Simulation summary

According to PBEsol, a (100)-oriented tetragonal Mg2Ru2Sn surface in P4/mbm (9.9 Å thin film) has an average DOS within approximately ±0.2 eV of the Fermi level of 0.977 states/eV per atom.

At the PBEsol level, orthorhombic TiGa2 in Cmmm (uniaxial strain ∥ [010]: -2.4%) shows an average DOS within approximately ±0.2 eV of the Fermi level of 0.378 states/eV per atom, an energy difference ΔE with respect to the unstrained lattice of 5.217 meV per atom and a uniaxial stress (+ tensile, − compressive) of -4.200 GPa.

At the PBEsol level, Ba2WCuO6 in I4/mmm (-1% biaxial strain in the (001) plane) shows an average DOS within approximately ±0.2 eV of the Fermi level of 0.105 states/eV per atom, a spin polarisation near the Fermi level of 3.92 %, a maximum atom-resolved spin moment of 0.534 Bohr magnetons, an energy difference ΔE with respect to the unstrained lattice of 2.197 meV per atom and a mean in-plane stress σ∥ (positive = tensile) of -2.692 GPa.

At the vdW-DF-cx+SOC level, Fe6SnGe in P4/mmm (on the lattice of Fe6AlGe) shows an average DOS within approximately ±0.2 eV of the Fermi level of 0.835 states/eV per atom, a maximum atom-resolved spin moment of 2.151 Bohr magnetons and a largest orbital moment magnitude on any atom of 0.074 Bohr magnetons.

At the HSE06 level, face-centered cubic gold (uniaxial strain ∥ [110]: -2.4%) shows an average DOS within approximately ±0.2 eV of the Fermi level of 0.229 states/eV per atom and an average Fermi velocity of 16.73 10⁵ m/s.

At the optPBE-vdW level, rhombohedral InBiS2 in R-3m ((0001) biaxial strain, ε = +1.6%) shows an average DOS within approximately ±0.2 eV of the Fermi level of 0.160 states/eV per atom, an average Fermi velocity of 10.13 10⁵ m/s, an energy difference ΔE with respect to the unstrained lattice of 4.050 meV per atom and a mean in-plane stress σ∥ (positive = tensile) of 1.560 GPa.

According to LDA, Ti2CSn in P63/mmc (on the lattice of Ti2CGe) has an average DOS within approximately ±0.2 eV of the Fermi level of 0.401 states/eV per atom.

At the LDA level, HfCuAg3Zn in R3m shows an average DOS within approximately ±0.2 eV of the Fermi level of 0.281 states/eV per atom.

According to WC, rhombohedral Sn2AsSe in R-3m has an average DOS within approximately ±0.2 eV of the Fermi level of 0.559 states/eV per atom and an average Fermi velocity of 6.838 10⁵ m/s.

At the SCAN level, Ni2AuIn in P4/mmm shows an average DOS within approximately ±0.2 eV of the Fermi level of 0.346 states/eV per atom.

At the vdW-DF-C09 level, monoclinic Ga3BN3P in Cm shows an average DOS within approximately ±0.2 eV of the Fermi level of 0.030 states/eV per atom.

According to rev-vdW-DF2, MnP-type NiSi in Pnma (+1.5% uniaxial strain along [010]) has an average DOS within approximately ±0.2 eV of the Fermi level of 0.267 states/eV per atom, an energy difference ΔE with respect to the unstrained lattice of 1.015 meV per atom and a uniaxial stress (+ tensile, − compressive) of 2.038 GPa.

According to r2SCAN+rVV10, tetragonal Ir5Ag in P4/mmm has an average DOS within approximately ±0.2 eV of the Fermi level of 0.859 states/eV per atom.

According to PBEsol, the (110) surface of U2PtC2 in I4/mmm (9.8 Å film) has an average DOS within approximately ±0.2 eV of the Fermi level of 1.902 states/eV per atom, a spin polarisation near the Fermi level of 73.01 % and a maximum atom-resolved spin moment of 1.180 Bohr magnetons.

According to HSE06+D3(BJ), TiPt2Se3Te3 in P3m1 has an average DOS within approximately ±0.2 eV of the Fermi level of 0.183 states/eV per atom.

According to TM, YZrLi2 in Fm-3m has an average DOS within approximately ±0.2 eV of the Fermi level of 1.326 states/eV per atom and an average Fermi velocity of 2.321 10⁵ m/s.

According to PBEsol, orthorhombic vanadium carbide in Cmcm has an average DOS within approximately ±0.2 eV of the Fermi level of 0.514 states/eV per atom and an average Fermi velocity of 4.619 10⁵ m/s.

At the LDA (VWN) level, cubic CmNi2 in Fd-3m shows an average DOS within approximately ±0.2 eV of the Fermi level of 0.475 states/eV per atom and a maximum atom-resolved spin moment of 6.435 Bohr magnetons.

According to LDA, CuInSn2O6 in R3 has an average DOS within approximately ±0.2 eV of the Fermi level of 0.726 states/eV per atom.

At the OFR2 level, tetragonal HfZr2Ag in P4/mmm ((110) biaxial strain, ε = -2%) shows an average DOS within approximately ±0.2 eV of the Fermi level of 0.799 states/eV per atom, an average Fermi velocity of 2.930 10⁵ m/s, an energy difference ΔE with respect to the unstrained lattice of 8.083 meV per atom and a mean in-plane stress σ∥ (positive = tensile) of -3.143 GPa.

At the PBEsol level, Ir2PtPd in P4/mmm shows an average DOS within approximately ±0.2 eV of the Fermi level of 1.247 states/eV per atom, an average Fermi velocity of 3.768 10⁵ m/s, a shear modulus (VRH average) of 139.7 GPa, an E_VRH of 364.9 GPa, a second-order elastic constant C11 of 486.8 GPa and a second-order elastic constant C12 of 204.8 GPa.

At the r²SCAN level, monoclinic Au6In2Sn in C2/m shows an average DOS within approximately ±0.2 eV of the Fermi level of 0.286 states/eV per atom.

At the LDA (VWN) level, rhombohedral Nb2CoIr3 in R-3m shows an average DOS within approximately ±0.2 eV of the Fermi level of 1.353 states/eV per atom and a maximum atom-resolved spin moment of 0.000 Bohr magnetons.

According to WC, D019 MoIr3 (uniaxial strain ∥ [1-100]: +1.5%) has an average DOS within approximately ±0.2 eV of the Fermi level of 0.610 states/eV per atom.

According to LDA, Ca2LaInSi in I4mm (-1.5% biaxial strain in the (001) plane) has an average DOS within approximately ±0.2 eV of the Fermi level of 1.040 states/eV per atom.

According to AM05, orthorhombic Nb4CN in Cmmm has an average DOS within approximately ±0.2 eV of the Fermi level of 0.646 states/eV per atom.

According to PBEsol, the (100) surface of TiNbMo4 in Cmmm (8.9 Å film) has an average DOS within approximately ±0.2 eV of the Fermi level of 0.875 states/eV per atom.

According to PBEsol, orthorhombic ZrV2N in Cmmm (at 5 GPa) has an average DOS within approximately ±0.2 eV of the Fermi level of 1.001 states/eV per atom and an average Fermi velocity of 2.188 10⁵ m/s.

At the LDA level, trigonal Nb3TiC2Sn2 in P3m1 shows an average DOS within approximately ±0.2 eV of the Fermi level of 0.517 states/eV per atom.

At the PBEsol+SOC level, tetragonal Mn4Al3Ge in P4/mmm shows an average DOS within approximately ±0.2 eV of the Fermi level of 0.896 states/eV per atom, a maximum atom-resolved spin moment of 1.845 Bohr magnetons and a largest orbital moment magnitude on any atom of 0.048 Bohr magnetons.

According to r²SCAN, rhombohedral GeSb2Se2Te2 in R-3m (biaxially strained by +2% in the (10-10) plane, cell otherwise fixed) has an average DOS within approximately ±0.2 eV of the Fermi level of 0.092 states/eV per atom, an energy difference ΔE with respect to the unstrained lattice of 7.580 meV per atom and a mean in-plane stress σ∥ (positive = tensile) of 2.064 GPa.

According to PBEsol+D3(BJ)+SOC, GeS in Imma (at 6 GPa) has an average DOS within approximately ±0.2 eV of the Fermi level of 0.056 states/eV per atom.